Simulation summary

tetragonal ErClF2 (P4_2/mnm, No. 136) by DFT (r2SCAN) -> formation enthalpy -3.83 eV atom⁻¹
tetragonal CaMo2As2 (I4/mmm, No. 139) by DFT (PBEsol) -> mass per unit volume 6.498 g/cm³, average nearest-neighbor distance ⟨dNN⟩ 2.696 angstrom, lattice parameter along the a axis 3.800 angstrom, lattice constant c 13.51 angstrom, Mo-site bond length averaged over the 4 nearest neighbours 2.586 angstrom